With r²SCAN, we obtain for Cu1 O1 Si1 (C222, orthorhombic) a unit-cell volume of 2176 Å³ and a number of formula units Z of 52.
Calculations on O6 Sn2 Ti1 Zr1 (P4mm, tetragonal) with revTPSS yield a unit-cell volume of 134.5 Å³ and a number of atoms in the cell of 10.
Calculations on K2 Rb2 Se1 Te1 (Imma, orthorhombic) with GGA-PBEsol yield a unit-cell volume of 1030 Å³ and a number of formula units Z of 4.
Calculations on Al1 As1 Ga1 Sb1 (Pmm2, orthorhombic) with MACE-MPA-0 (machine-learned potential) yield a unit-cell volume of 106.2 Å³ and a number of formula units Z of 1.
With r²SCAN, we obtain for Rh1 S3 Sc1 (C2/m, monoclinic) a unit-cell volume (Z = 4) of 384.6 Å³ and a volume per atom of 19.23 Å³.
Calculations on Mo1 O6 Sr2 W1 (P-1, triclinic) with HISS yield a unit-cell volume of 124.7 Å³ and a number of atoms in the cell of 10.
With r²SCAN, we obtain for As1 Cd1 P3 Si2 Zn1 (P1, triclinic) a unit-cell volume of 165.5 Å³ and a number of formula units Z of 1.
With HSE, we obtain for Cl1 Cs1 F1 (I4/mmm, tetragonal) a unit-cell volume (Z = 4) of 356.0 Å³.
Calculations on Ag1 Hg2 In1 Te4 (I-42m, tetragonal) with r2SCAN+rVV10 yield a unit-cell volume of 545.4 Å³, a number of atoms in the cell of 16 and a volume per atom of 34.09 Å³.
With PBEsol+D3(BJ), we obtain for As1 Bi1 Sr3 (Pm-3m, cubic) a unit-cell volume (Z = 1) of 186.6 Å³ and a volume per atom of 37.32 Å³.
With DFT-LDA, we obtain for hcp elemental ruthenium (P6_3/mmc, hexagonal) a unit-cell volume (2 atoms) of 26.30 Å³ and a volume per atom of 13.15 Å³.
Calculations on orthorhombic BaSi2 (Pnma) with GGA-PBE yield a unit-cell volume of 707.8 Å³, a number of atoms in the cell of 24 and a volume per atom of 29.49 Å³.
Calculations on La2 O12 Re4 Sr1 (Pm, monoclinic) with HSE yield a unit-cell volume (Z = 1) of 243.2 Å³.
With SevenNet-0 (machine-learned potential), we obtain for karrooite (magnesium dititanate) (Cmcm, orthorhombic) a unit-cell volume of 374.3 Å³ and a number of atoms in the cell of 32.
Calculations on Ga3Al5 (Cmmm) with TM (remark: doubtful: the cell isn't fully relaxed) yield a unit-cell volume (16 atoms) of 257.2 Å³.
With r2SCAN+rVV10, we obtain for Tl2MnSnTe4 (I-42m) a unit-cell volume (16 atoms) of 513.0 Å³ and a volume per atom of 32.06 Å³.
Calculations on Mn9Zn7Sb8 (Fm-3m) with GGA-PBE yield a unit-cell volume (96 atoms) of 1706 Å³ and a volume per atom of 17.77 Å³.
With r²SCAN, we obtain for C3 Ge3 Sc2 W4 (C2/c, monoclinic) a unit-cell volume of 671.0 Å³, a number of formula units Z of 4 and a volume per atom of 13.98 Å³.
With MACE-MPA-0 (machine-learned potential), we obtain for As1 In4 Sb3 (P-43m, cubic) a unit-cell volume (8 atoms) of 276.1 Å³ and a volume per atom of 34.51 Å³.
Calculations on NbSnSb (Fmmm) with r2SCAN+rVV10 yield a unit-cell volume (24 atoms) of 525.1 Å³.
With EAM (force field), we obtain for Co4 Fe5 Pt1 (P4/mmm, tetragonal) (remark: doubtful: it relaxed to a cell whose proportions differ from the given one's by over 8%) a unit-cell volume of 114.8 Å³ and a number of atoms in the cell of 10.
Calculations on S3 Zr2 (R-3m, rhombohedral) with r2SCAN+rVV10 yield a unit-cell volume (hexagonal axes, 15 atoms) of 310.2 Å³.
Calculations on Co3 Ni1 V2 (Cmmm, orthorhombic) with HSE yield a unit-cell volume of 129.2 Å³, a number of formula units Z of 2 and a volume per atom of 10.77 Å³.
Calculations on Mg2 O8 Si2 Sn1 (C2/m, monoclinic) with r²SCAN yield a unit-cell volume (26 atoms) of 262.9 Å³.